DFT results

Sn33.33O66.67 glass, Cl interstitial, avg. over sites by HSE06 (remark: this method failed its lab check; a learned potential made the glass) -> (−1/0) defect level above the top of the valence band 1.73 eV, (−1/0) defect level below the bottom of the conduction band 0.58 eV, (−1/+1) defect level above the top of the valence band 2.07 eV, (−1/+1) defect level below the bottom of the conduction band 0.24 eV
HfCo2Ni2Al3 [P-4m2] by r2SCAN -> atomic volume 12.6 Å³/atom
Sr3As4 [No. 43], substitutional C impurity at the As site, 16b (0.09, 0.5, 0.0) by r²SCAN+rVV10 with HSE06 band edges -> number of unpaired electrons in the +1 charge state 0.00, number of unpaired electrons in the 0 charge state 1, number of unpaired electrons in the -1 charge state 0.00
La2Ag3Al5 [No. 115] by r2SCAN -> resistivity–mean free path product along the worst axis 26.1 ×10⁻¹⁶ Ω m²